Compound & Space group & Method & Result \\
\hline
Ga$_{2}$Al$_{3}$BAs$_{6}$ & Cm & PET-OMAD-S (machine-learned potential) & unit cell volume 508.1 Å³; number of formula units Z 2 \\
HgS & P63/mmc & rev-vdW-DF2 & unit cell volume 86.85 Å³; number of formula units Z 2 \\
Cr$_{3}$Pt & Pm$\bar{3}$n & BEEF-vdW & unit cell volume 109.4 Å³; number of atoms in the cell 8 \\
Sc$_{2}$InGaO$_{6}$ & R3 & DFT (LDA) & unit cell volume (hexagonal axes) 334.4 Å³; number of atoms in the cell 30 \\
HfZrGa$_{2}$ & P2$_{1}$/c & PET-MAD-S 1.6 (machine-learned potential) & unit cell volume 301.3 Å³; number of formula units Z 4 \\
cubic Ag$_{3}$PO$_{4}$ & - & DFT-PBE & unit cell volume 227.0 Å³; number of atoms in the cell 16 \\
Hg$_{3}$TiS$_{2}$Cl$_{6}$ & P$\bar{3}$m1 & r2SCAN+rVV10 & unit cell volume (12 atoms) 316.7 Å³ \\
CdSnS$_{3}$ & R32 & SevenNet-0 (machine-learned potential) & unit cell volume (hexagonal axes, 30 atoms) 686.8 Å³ \\
Sr$_{4}$Bi$_{2}$O & I4/mmm & HSEsol & unit cell volume 427.8 Å³; number of atoms in the cell 14 \\
NiBe2 & Fd-3m & DFT-PBEsol & unit cell volume (Z = 8) 197.8 Å³ \\
eta2-AlCu & - & EAM (force field) & unit cell volume (Z = 10) 268.8 Å³ \\
HfTiO$_{4}$ & P2$_{1}$/m & PET-MAD-S 1.6+D3(BJ) (machine-learned potential) & unit cell volume 127.7 Å³; number of atoms in the cell 12; volume per atom 10.64 Å³ \\
ScPt$_{2}$Ga & I$\bar{4}$m2 & HISS & unit cell volume (8 atoms) 126.7 Å³ \\
LiAuS & Cmcm & r2SCAN+rVV10 & unit cell volume 233.6 Å³; number of atoms in the cell 12 \\
HfNiP & Pnma & DFT-r2SCAN & unit cell volume (Z = 4) 164.4 Å³ \\
Rb$_{2}$Li$_{2}$SeTe & P4mm & PET-OMAD-S (machine-learned potential) & unit cell volume 171.2 Å³; number of formula units Z 1; volume per atom 28.53 Å³ \\
Li$_{3}$Ti$_{4}$O$_{9}$ & C2/m & DFT-PBEsol & unit cell volume (Z = 2) 311.7 Å³ \\
BaSrRhH5 & Imm2 & DFT-HSE06 & unit cell volume 239.7 Å³; number of atoms in the cell 16; volume per atom 14.98 Å³ \\
Nd6MnSi2S14 & P3 & DFT-PBE & unit cell volume 517.7 Å³; number of formula units Z 1 \\
Tl$_{2}$BaTe$_{2}$ & R$\bar{3}$m & optB86b-vdW & unit cell volume (hexagonal axes, Z = 3) 576.5 Å³ \\
TaNbSnO$_{6}$ & C2 & DFT-PBEsol & unit cell volume 464.0 Å³; number of formula units Z 4 \\
B2 RhFe & Pm-3m & AM05 & unit cell volume 25.99 Å³; number of atoms in the cell 2 \\
BaGe$_{2}$NbN$_{5}$ & P2$_{1}$ & DFT-r2SCAN & unit cell volume 281.7 Å³; number of formula units Z 2; volume per atom 15.65 Å³ \\
Nd$_{2}$InTe & R$\bar{3}$m & r2SCAN+rVV10 & unit cell volume (hexagonal axes, 12 atoms) 383.5 Å³; volume per atom 31.96 Å³ \\